Calculated properties

Task: estimate the optB88-vdW result for orthorhombic SbTaN<sub>2</sub>O (Fmmm, #69).
Answer: unit cell volume (40 atoms) 533.9 Å³

Task: estimate the SevenNet-l3i5 (machine-learned potential) result for orthorhombic Sb<sub>2</sub>SO<sub>6</sub> (Ccce, #68).
Answer: conventional cell volume (36 atoms) 466.5 Å³ and volume per atom 12.96 Å³

Q: What does HSE06+D3 give for orthorhombic C<sub>6</sub>H<sub>2</sub>Br<sub>2</sub>N<sub>2</sub>O (P2<sub>1</sub>2<sub>1</sub>2<sub>1</sub>, #19)?
A: The unit cell volume is 768.6 Å³ and the number of formula units Z is 4.

Task: estimate the r2SCAN result for tetragonal MnCu<sub>2</sub>Ni (P4/mmm, #123).
Answer: unit cell volume (Z = 1) 47.69 Å³ and volume per atom 11.92 Å³

Q: What does PBEsol give for tetragonal RbGaH<sub>4</sub> (I-4m2, #119)?
A: The volume of the conventional unit cell (12 atoms) is 193.2 Å³ and the volume per atom is 16.10 Å³.

Q: What does r2SCAN give for orthorhombic Ti<sub>2</sub>VFe<sub>3</sub>Ge<sub>3</sub> (Pnma, #62)?
A: The unit cell volume is 503.6 Å³ and the number of formula units Z is 4.

Q: What does PET-OMat-S (machine-learned potential) give for hexagonal Ta<sub>4</sub>MgC<sub>2</sub>As (P-6m2, #187)?
A: The unit-cell volume (Z = 1) is 122.6 Å³.

Task: estimate the r2SCAN+U result for tetragonal FeTiTaO<sub>6</sub> (P4<sub>2</sub>nm, #102).
Answer: cell volume V (18 atoms) 196.2 Å³